When Sr3Al2PuO9 (P-3m1) is calculated with r2SCAN, the valence-band separation Ev1 − Ev2 within the VBM spin channel is 0.40 eV.

When hexagonal intermetallic BaNi₅ (P6/mmm, no. 191) is calculated with r2SCAN, the ⟨V_Bader⟩(Ba) is 21.4 Å3 and the ⟨V_Bader⟩(Ni) is 13.6 Å3.